Calculated properties

According to DFT (r2SCAN), CaMg2Au4 (space group I4/mmm) has an electric field gradient Vzz at Ca of 1.41 ×10²¹ V/m², a (Vxx − Vyy)/Vzz at the Ca site of 0.00, a Ca quadrupolar coupling magnitude of 1.39 MHz, a maximum calcium nuclear quadrupole resonance (NQR) frequency of 0.298 MHz, an electric field gradient Vzz at Mg of -0.29 ×10²¹ V/m² and a (Vxx − Vyy)/Vzz at the Mg site of 0.00.
At the DFT (r2SCAN) level, LaYIrGa (space group Amm2) shows an electric field gradient Vzz at Y of -4.40 ×10²¹ V/m² and a (Vxx − Vyy)/Vzz at the Y site of 0.56.
According to DFT (r2SCAN), SrAgGa6 (space group P4/mmm) has an electric field gradient Vzz at Sr of 0.52 ×10²¹ V/m², a (Vxx − Vyy)/Vzz at the Sr site of 0.00, a Sr quadrupolar coupling magnitude of 3.86 MHz, a maximum strontium nuclear quadrupole resonance (NQR) frequency of 0.644 MHz, an electric field gradient Vzz at Ag of 3.27 ×10²¹ V/m² and a (Vxx − Vyy)/Vzz at the Ag site of 0.00.
At the DFT (r2SCAN) level, Hf5Sn3N (space group P63/mcm) shows an electric field gradient Vzz at Sn of -14.9 ×10²¹ V/m², a (Vxx − Vyy)/Vzz at the Sn site of 0.77, an electric field gradient Vzz at N of -1.21 ×10²¹ V/m², a (Vxx − Vyy)/Vzz at the N site of 0.00, a N quadrupolar coupling magnitude of 0.599 MHz and a maximum nitrogen nuclear quadrupole resonance (NQR) frequency of 0.450 MHz.
According to DFT (r2SCAN), Ga2Al3O8 (space group C2/m) has an electric field gradient Vzz at Ga of 1.96 ×10²¹ V/m², a (Vxx − Vyy)/Vzz at the Ga site of 0.41, a Ga quadrupolar coupling magnitude of 8.12 MHz and a maximum gallium nuclear quadrupole resonance (NQR) frequency of 4.17 MHz.
At the DFT (r2SCAN) level, YNi4Ge2 (space group P42/mnm) shows an electric field gradient Vzz at Ge of -2.17 ×10²¹ V/m², a (Vxx − Vyy)/Vzz at the Ge site of 0.12, a Ge quadrupolar coupling magnitude of 10.3 MHz and a maximum germanium nuclear quadrupole resonance (NQR) frequency of 1.72 MHz.
According to r2SCAN+rVV10, La5Bi4Te (space group Immm) has an electric field gradient Vzz at Te of 2.00 ×10²¹ V/m² and a (Vxx − Vyy)/Vzz at the Te site of 0.32.
According to r2SCAN+rVV10, C15H13FN2O (space group C2) has an electric field gradient Vzz at O of -13.5 ×10²¹ V/m², a (Vxx − Vyy)/Vzz at the O site of 0.48, an O quadrupolar coupling magnitude of 8.36 MHz, a maximum oxygen nuclear quadrupole resonance (NQR) frequency of 2.41 MHz, an electric field gradient Vzz at F of 27.2 ×10²¹ V/m² and a (Vxx − Vyy)/Vzz at the F site of 0.17.
At the DFT (r2SCAN) level, Cs2SiH5F (space group I4mm) shows an electric field gradient Vzz at Cs of -5.11 ×10²¹ V/m², a (Vxx − Vyy)/Vzz at the Cs site of 0.47, a Cs quadrupolar coupling magnitude of 0.424 MHz, a maximum cesium nuclear quadrupole resonance (NQR) frequency of 0.089 MHz, an electric field gradient Vzz at Si of 3.27 ×10²¹ V/m² and a (Vxx − Vyy)/Vzz at the Si site of 0.00.
According to r2SCAN+rVV10, ordered Ba2.5Sr0.5Bi2 (space group C2/m) has an electric field gradient Vzz at Sr of 6.56 ×10²¹ V/m², a (Vxx − Vyy)/Vzz at the Sr site of 0.58, a Sr quadrupolar coupling magnitude of 48.4 MHz and a maximum strontium nuclear quadrupole resonance (NQR) frequency of 7.84 MHz.
According to DFT (r2SCAN), Ca2Co2Ge2N (space group C2/m) has an electric field gradient Vzz at Ca of -0.87 ×10²¹ V/m², a (Vxx − Vyy)/Vzz at the Ca site of 0.61, a Ca quadrupolar coupling magnitude of 0.861 MHz, a maximum calcium nuclear quadrupole resonance (NQR) frequency of 0.177 MHz, an electric field gradient Vzz at Co of 3.37 ×10²¹ V/m² and a (Vxx − Vyy)/Vzz at the Co site of 0.66.
At the DFT (r2SCAN) level, CuInCrS4 (space group Imma) shows an electric field gradient Vzz at Cu of -2.72 ×10²¹ V/m², a (Vxx − Vyy)/Vzz at the Cu site of 0.33, a Cu quadrupolar coupling magnitude of 14.5 MHz, a maximum copper nuclear quadrupole resonance (NQR) frequency of 7.37 MHz, an electric field gradient Vzz at In of 1.61 ×10²¹ V/m² and a (Vxx − Vyy)/Vzz at the In site of 0.55.